Calculated properties

r2SCAN run on SeZr (Pnma) finished: elastic constant (C11) = 182 GPa, elastic constant (C12) = 88.0 GPa, elastic constant (C13) = 102 GPa, elastic constant (C22) = 172 GPa, elastic constant (C23) = 64.2 GPa, elastic constant (C33) = 159 GPa
r2SCAN run on eta-AuSn₄ (Ccce), +1.6% uniaxial strain along [100], other dimensions held finished: lowest optical phonon at the zone centre (negative if imaginary) = 30.30 cm⁻¹
r2SCAN run on Fe₂Mn (Cmcm) finished: magnetic moment = 0.00 μB per atom
r2SCAN run on Ti5Sb (P-62m) finished: formation energy = -0.20 eV per atom
r2SCAN run on CaPd₂Zn₁₀ (Fmmm) finished: volume = 15.7 Å³ per atom
r2SCAN+rVV10 run on BaIrSr₂ (Cm) finished: field gradient Vzz (Ba) = 2.07 ×10²¹ V/m², quadrupole coupling size (Ba) = 11.8 MHz, highest NQR line (Ba) = 6.00 MHz
HSE06+D3 run on Ga₁₂S₁₁Te (P1) finished: volume = 21.6 Å³ per atom
HSE06 run on SrSnO3 (Imma), (101) surface, ending in O over Sn2O2, from the bulk band edges finished: surface electron affinity = 3.19 eV
r2SCAN run on Al₈Au₅La₂Si₂ (Cmmm) finished: electrons per atom (filled shells, La 5d) = 2.3, band centre from the Fermi level (filled shells, La 5d) = -2.42 eV, electrons per atom (filled shells, La 4f) = 0.2, band centre from the Fermi level (filled shells, La 4f) = -1.93 eV, electrons per atom (filled shells, Au 5d) = 9.5, band centre from the Fermi level (filled shells, Au 5d) = -6.01 eV
r2SCAN run on Bi₂O₇Si₂ (C2/m) finished: electron effective mass = 0.75 electron masses
r2SCAN with HSE06 band edges run on CdMg₂S₃ (Fdd2), v(Mg), site 8a at 0 0 0 (remark: further charges may be stable) finished: zero phonon line (electron capture at charge -1) = 1.55 eV, relaxation energy (electron capture at charge -1) = 0.61 eV, mean phonon energy (electron capture at charge -1) = 30 meV, lower bound on the Huang Rhys factor (electron capture at charge -1) = 20.0, classical barrier to nonradiative capture (electron capture at charge -1) = 0.37 eV, emission peak if radiative (electron capture at charge -1) = 0.95 eV
r2SCAN run on Ba2PdGa4Ge3 (P-4m2) finished: colour CIELAB (L*) = 79, colour CIELAB (a*) = 1, colour CIELAB (b*) = -1, colour CIELAB (C*) = 2